Ga2STe2 [Imm2] by PET-OMAD-S+D3(BJ) (machine-learned potential) → conventional cell volume (Z = 2) 259.1 Å³
Ba7Cu24MgO32 [Cm] by r²SCAN+U → conventional cell volume (Z = 2) 1853 Å³
CeIrPtB2 [Fdd2] by PBE → conventional cell volume 612.0 Å³, number of formula units Z 8
KAuO2 [Cmcm] by PBE → conventional cell volume 329.4 Å³, number of formula units Z 4
LaNi12B6 [Cmc21] by r2SCAN → conventional cell volume (Z = 4) 772.2 Å³, volume per atom 10.16 Å³
3R-MoS2 by r²SCAN+D3(BJ) → conventional cell volume (hexagonal axes, Z = 3) 160.3 Å³, volume per atom 17.81 Å³
ScHfZn [I4mm] by r2SCAN → conventional cell volume (Z = 2) 119.2 Å³, volume per atom 19.86 Å³
SrMgGe [Pnma] by LDA → conventional cell volume (12 atoms) 290.6 Å³
Ca2RuH6 [Fm-3m] by rMS-RPBEl → conventional cell volume 387.3 Å³, number of formula units Z 4
Ag8CuSn2 [C2/m] by HSEsol → conventional cell volume 381.0 Å³, number of atoms in the cell 22
NbWS5 [Pm] by r²SCAN+rVV10 → conventional cell volume 843.4 Å³, number of atoms in the cell 42, volume per atom 20.08 Å³
n = 2 Ruddlesden–Popper Sr3Ti2O7 by PET-OMAD-S (machine-learned potential) → conventional cell volume (24 atoms) 305.0 Å³
Zn2NBr [Ima2] by HSE06 → conventional cell volume (Z = 4) 295.7 Å³
Pb2MgMoO6 [Pnma] by r²SCAN+U → conventional cell volume (Z = 4) 523.2 Å³
CuZn2AlSe4 [Pm] by r2SCAN → conventional cell volume 178.2 Å³, number of atoms in the cell 8, volume per atom 22.28 Å³
Ca2Mg12Pd7 [P-6] by r2SCAN → conventional cell volume (Z = 1) 416.2 Å³
RuCuAl3 [I4mm] by PBEsol → conventional cell volume 134.7 Å³, number of atoms in the cell 10
Tl2ZnI3Cl [P21] by PET-OMAD-S (machine-learned potential) → conventional cell volume 506.2 Å³, number of atoms in the cell 14, volume per atom 36.16 Å³
AuBiF4 [Cmmm] by PBE+D3(BJ) → conventional cell volume (12 atoms) 234.1 Å³
PbCuPF [P4/mmm] by PET-MAD-S 1.6 (machine-learned potential) → conventional cell volume (4 atoms) 76.43 Å³
InBN2 [P-4m2] by PET-MAD-S 1.6 (machine-learned potential) → conventional cell volume (Z = 1) 39.78 Å³, volume per atom 9.944 Å³
ZrNi2SiGe [I4mm] by PBEsol → conventional cell volume 417.2 Å³, number of atoms in the cell 30
Li5V3Te7O30 [P1] by r²SCAN+U → conventional cell volume 536.0 Å³, number of atoms in the cell 45
HfSi2Ge3 [Cm] by PBEsol → conventional cell volume 479.2 Å³, number of formula units Z 4
MgPd2Ag6 [C2/m] by MACE-MPA-0 (machine-learned potential) → conventional cell volume 311.5 Å³, number of formula units Z 2, volume per atom 17.30 Å³
SbAsOS2 [Cmc21] by r²SCAN+D3(BJ) → conventional cell volume (Z = 4) 426.5 Å³
SrSi2 [P-3m1] by TM → conventional cell volume 67.96 Å³, number of formula units Z 1, volume per atom 22.65 Å³
K2B10O14(OH)4·H2O [P-1] by r2SCAN → conventional cell volume (Z = 2) 774.0 Å³
CsNa2Sb [Pmmn] by r2SCAN → conventional cell volume 313.9 Å³, number of atoms in the cell 8
LaRuRhPt3 [Imma] by SevenNet-l3i5 (machine-learned potential) → conventional cell volume 445.4 Å³, number of atoms in the cell 24
Ag6InAu [P4/mmm] by PET-OMat-S (machine-learned potential) → conventional cell volume (Z = 1) 147.1 Å³, volume per atom 18.38 Å³
AuGaO2 [P63/mmc] by PET-MAD-S 1.6 (machine-learned potential) → conventional cell volume (8 atoms) 96.32 Å³